First-principles data

| Compound | Space group | Method | Result |
|---|---|---|---|
| NbVFe2 | P4/mmm | r2SCAN + SOC | μ_orb of V (spins ∥ c) -0.020 μB; local orbital moment on Nb for spin quantisation along the a axis -0.007 μB; local orbital moment on V for spin quantisation along the a axis -0.024 μB; local orbital moment on Fe for spin quantisation along the a axis 0.046 μB |
| Mn3Zn | P4/mmm | r2SCAN + SOC | μ_orb of Zn (spins ∥ c) -0.002 μB; local orbital moment on Zn for spin quantisation along the a axis -0.001 μB |
| hexagonal FeHfSi | P6̄2m, hexagonal | r2SCAN + SOC | μ_orb of Fe (spins ∥ c) 0.063 μB |
| K2NiVS4 | Fddd | r2SCAN + SOC | orbital magnetic moment of nickel with spins along the b axis 0.033 μB; orbital magnetic moment of vanadium with spins along the b axis -0.003 μB; local orbital moment on Ni for spin quantisation along the a axis 0.050 μB; local orbital moment on V for spin quantisation along the a axis -0.008 μB |
| orthorhombic MnCr₂C | Cmcm, orthorhombic | r2SCAN + SOC | orbital magnetic moment of chromium with spins along the b axis -0.005 μB |
| TiFePtAl | F-43m | r2SCAN + SOC | μ_orb of Pt (spins ∥ c) 0.023 μB; local orbital moment on Pt for spin quantisation along the a axis 0.007 μB |
| tetragonal Pd₄TiSr₂Sb₃ | P4̄m2, tetragonal | r2SCAN + SOC | μ_orb of Ti (spins ∥ c) -0.015 μB; local orbital moment on Ti for spin quantisation along the a axis -0.018 μB |
| Fe2Pd | Fd-3m | r2SCAN + SOC | local orbital moment on Fe for spin quantisation along the a axis 0.037 μB; local orbital moment on Pd for spin quantisation along the a axis 0.030 μB |
| tetragonal Ir₄RuCo₃ | P4/mmm, tetragonal | r2SCAN + SOC | local orbital moment on Ru for spin quantisation along the a axis -0.018 μB |
| tetragonal MnNaRb₂F₆ | I4/mmm, tetragonal | r2SCAN + SOC | μ_orb of Mn (spins ∥ c) -0.027 μB |
| cubic PtNi₄Y | F4̄3m, cubic | r2SCAN + SOC | local orbital moment on Y for spin quantisation along the a axis -0.002 μB; local orbital moment on Ni for spin quantisation along the a axis 0.031 μB; local orbital moment on Pt for spin quantisation along the a axis 0.081 μB |
| monoclinic ZrCr₂Te₄ | C2/m, monoclinic | r2SCAN + SOC | orbital magnetic moment of zirconium with spins along the b axis -0.015 μB |
| monoclinic CuCoY₂ | P2₁/m, monoclinic | r2SCAN + SOC | orbital magnetic moment of cobalt with spins along the b axis 0.063 μB; orbital magnetic moment of copper with spins along the b axis 0.002 μB |
| HfNbCr | Imma | r2SCAN + SOC | local orbital moment on Cr for spin quantisation along the a axis -0.064 μB; μ_orb of Cr (spins ∥ c) -0.047 μB |
| monoclinic BeHgCsF₆ | C2, monoclinic | r2SCAN + SOC | Hg orbital moment for magnetization along [0.58 0 1] 0.033 μB; Hg orbital moment for magnetization along [1 0 −0.43] 0.124 μB |
| tetragonal CrCdRb₂Cl₆ | I4/mmm, tetragonal | r2SCAN + SOC | μ_orb of Cr (spins ∥ c) -0.031 μB |